First-principles data

According to r2SCAN+rVV10, rhombohedral LiCrSe₂ (R3̄m) has a unit-cell volume (hexagonal axes, 12 atoms) of 219.2 Å³ and a volume per atom of 18.27 Å³.
According to HSE06+D3, monoclinic Bi₇Cu₈Au(P₂Se₆)₈ (C2) has a unit-cell volume of 3794 Å³ and a number of atoms in the cell of 160.
At the PET-MAD-S 1.6 (machine-learned potential) level, cubic Mg₂GeSe₄ (Fd3̄m) shows a unit-cell volume (Z = 8) of 1290 Å³.
According to LDA+U, Cs5CoSeO2 (P4/mmm) has a unit-cell volume of 295.6 Å³ and a number of formula units Z of 1.
At the Vashishta (force field) level, orthorhombic SiO₂ (Ama2) shows a unit-cell volume of 350.3 Å³, a number of formula units Z of 8 and a volume per atom of 14.59 Å³.
At the MACE-MPA-0 (machine-learned potential) level, tetragonal TaSiAs (P4/nmm) shows a unit-cell volume of 97.23 Å³ and a number of atoms in the cell of 6.
At the HSE12s level, L10 FePt shows a unit-cell volume (2 atoms) of 29.57 Å³.
At the DFT-r2SCAN level, tetragonal ZnSc₁₂N₁₃ (I4/m) shows a unit-cell volume (Z = 2) of 588.1 Å³.
According to DFT-r2SCAN, rhombohedral Bi₂TeF₄ (R3̄m) has a unit-cell volume (hexagonal axes, Z = 3) of 355.7 Å³.
According to DFT-r2SCAN, Y2ScGe2 (Immm) has a unit-cell volume of 231.9 Å³ and a number of atoms in the cell of 10.
At the DFT-PBEsol level, tetragonal MgZnSi₂Sb₄ (I4̄) shows a unit-cell volume of 455.6 Å³ and a number of formula units Z of 2.
At the DFT-PBE level, orthorhombic NbW₂O₈ (Cmmm) shows a unit-cell volume (22 atoms) of 260.8 Å³.
According to PBE+U, tetragonal GdGaSn₂ (I4̄2d) has a unit-cell volume (Z = 8) of 832.6 Å³.
At the MACE-MPA-0 (machine-learned potential) level, monoclinic YLaSi₂O₇ (C2) shows a unit-cell volume of 310.1 Å³ and a number of formula units Z of 2.
According to r2SCAN+SOC, orthorhombic IrPtAl₂ (Cmme) has a unit-cell volume (Z = 4) of 227.3 Å³.
At the DFT-r2SCAN level, tetragonal V₅Pd (P4/mmm) shows a unit-cell volume of 81.31 Å³ and a number of atoms in the cell of 6.
According to DFT-PBEsol, monoclinic ZrTi₂V₆ (C2/m) has a unit-cell volume (Z = 2) of 263.5 Å³ and a volume per atom of 14.64 Å³.
According to DFT-r2SCAN, cubic Li₃MgHg₄ (Im3̄m) has a unit-cell volume of 298.6 Å³ and a number of formula units Z of 2.
According to r2SCAN+rVV10, Rb3As7 (P21) has a unit-cell volume of 663.6 Å³ and a number of atoms in the cell of 20.
According to DFT-PBE, simple cubic Bi (Pm-3m) has a unit-cell volume (1 atom) of 35.21 Å³.
At the DFT-PBEsol level, antiperovskite Li₃OBr shows a unit-cell volume of 60.84 Å³ and a number of atoms in the cell of 5.
According to DFT-r2SCAN, ZrMnSi (Pnma) has a unit-cell volume of 194.8 Å³ and a number of atoms in the cell of 12.
At the PBE+D3(BJ) level, hexagonal MoNbS₃Se (P6̄m2) shows a unit-cell volume (12 atoms) of 222.7 Å³.
According to DFT-PBE, 2H-SiGe has a unit-cell volume of 88.45 Å³, a number of atoms in the cell of 4 and a volume per atom of 22.11 Å³.
At the PET-OMAD-S (machine-learned potential) level, trigonal ZrW₂MoN₄ (P3m1) shows a unit-cell volume of 83.04 Å³ and a number of atoms in the cell of 8.
At the r2SCAN+D4 level, triclinic (H₂SO₄)₂(N₃S₄)(HSO₄) (P1) shows a unit-cell volume (Z = 1) of 359.9 Å³ and a volume per atom of 13.33 Å³.
According to DFT-r2SCAN, orthorhombic ZrPdGe (Pnma) has a unit-cell volume (12 atoms) of 205.6 Å³.
According to DFT-r2SCAN, orthorhombic CaY₂S₄ (Pnma) has a unit-cell volume (28 atoms) of 665.3 Å³.
According to DFT-r2SCAN, RbDyMo2O8 (P-3m1) has a unit-cell volume (12 atoms) of 237.8 Å³.
At the DFT-r2SCAN level, monoclinic Cu₂PS₃ (C2/m) shows a unit-cell volume of 439.0 Å³ and a number of atoms in the cell of 24.
At the DFT-r2SCAN level, MgZrF6 (Pn-3) shows a unit-cell volume of 497.9 Å³ and a number of formula units Z of 4.
According to AM05, Li2BaAsP (I4mm) has a unit-cell volume of 205.0 Å³, a number of formula units Z of 2 and a volume per atom of 20.50 Å³.